Simulation summary

Crystal, Symmetry, Method, Result
GaAl2PAs2, P3m1, GGA-PBEsol, cell volume V 131.9 Å³; number of formula units Z 1
BaCaN4, C2/m, DFT-LDA, cell volume V 171.6 Å³; number of atoms in the cell 12; volume per atom 14.30 Å³
LaAuSn, P-6m2, r2SCAN meta-GGA, cell volume V (Z = 1) 80.34 Å³; volume per atom 26.78 Å³
Ra2YSbO6, Fm-3m, r²SCAN+rVV10, cell volume V (Z = 4) 612.4 Å³; volume per atom 15.31 Å³
sodium phosphide (Na3P), Pm-3m, HISS, cell volume V (Z = 1) 164.5 Å³
orthorhombic BaCu2Se2, -, r²SCAN+rVV10, cell volume V 426.8 Å³; number of formula units Z 4; volume per atom 21.34 Å³
VHf2NbC4, Pmmm, GGA-PBEsol, cell volume V 89.15 Å³; number of formula units Z 1
TlSrHfTaO6, F-43m, r2SCAN meta-GGA, cell volume V 544.8 Å³; number of atoms in the cell 40; volume per atom 13.62 Å³
LiSbN2, R-3m, r2SCAN meta-GGA, "cell volume V (hexagonal axes, 12 atoms) 132.6 Å³; volume per atom 11.05 Å³"
WPt2Cu, P4/mmm, DFT-LDA, cell volume V (Z = 1) 55.40 Å³; volume per atom 13.85 Å³
ZrTi2Ag3Zn3In3, Cmm2, r2SCAN meta-GGA, cell volume V 428.3 Å³; number of atoms in the cell 24; volume per atom 17.84 Å³
Ba2OsC2, Immm, r2SCAN meta-GGA, cell volume V 212.5 Å³; number of formula units Z 2; volume per atom 21.25 Å³
Ca2InN, Cmcm, GGA-PBEsol, cell volume V 341.6 Å³; number of formula units Z 4; volume per atom 21.35 Å³
Pb2TiNbO6, Amm2, GGA-PBEsol, cell volume V (Z = 2) 254.3 Å³
Gd2Mn2I, P-6m2, r²SCAN+rVV10, cell volume V (5 atoms) 125.0 Å³
Cu5Ge, R32, GGA-PBEsol, cell volume V (hexagonal axes) 213.7 Å³; number of formula units Z 3
Zn4S2SeTe, R3m, MACE-MPA-0 (machine-learned potential), cell volume V (hexagonal axes) 456.4 Å³; number of formula units Z 3
InGa5P3Sb3, P3m1, r2SCAN meta-GGA, cell volume V 304.8 Å³; number of atoms in the cell 12; volume per atom 25.40 Å³
Cs2LiBiI6, Fm-3m, PET-OMAD-S (machine-learned potential), cell volume V 1677 Å³; number of formula units Z 4; volume per atom 41.93 Å³
L12 scandium trialuminide, -, r²SCAN+rVV10, cell volume V 67.88 Å³; number of formula units Z 1; volume per atom 16.97 Å³
LaBiO2S, P21/m, r2SCAN meta-GGA, cell volume V 203.7 Å³; number of atoms in the cell 10; volume per atom 20.37 Å³
SnV3O9, P-1, r²SCAN+U, cell volume V 361.9 Å³; number of atoms in the cell 26; volume per atom 13.92 Å³
RbAu4Ga6, P-6m2, r2SCAN meta-GGA, cell volume V 214.8 Å³; number of atoms in the cell 11
K4I3Cl, Pm-3m, GGA-PBEsol, cell volume V (8 atoms) 324.7 Å³; volume per atom 40.58 Å³
MgCd2ZnTe4, Cm, r2SCAN meta-GGA, cell volume V (16 atoms) 530.8 Å³
BaSrTiSnO6, Pmmm, GGA-PBE, cell volume V (Z = 1) 134.1 Å³; volume per atom 13.41 Å³
InAlO3, R-3c, r²SCAN+D3(BJ), "cell volume V (hexagonal axes, 30 atoms) 294.7 Å³; volume per atom 9.822 Å³"
HfAuGa, F-43m, PBE0, cell volume V (Z = 4) 242.0 Å³
YNi4Ge, Cmmm, PET-OMat-S (machine-learned potential), cell volume V (Z = 2) 168.4 Å³
ReAl, P4/nmm, r2SCAN meta-GGA, cell volume V (4 atoms) 56.44 Å³
magnesium ferrite (MgFe2O4), P4122, r2SCAN meta-GGA, cell volume V (28 atoms) 290.9 Å³; volume per atom 10.39 Å³
TaW2, Fmmm, GGA-PBE, cell volume V 200.4 Å³; number of formula units Z 4; volume per atom 16.70 Å³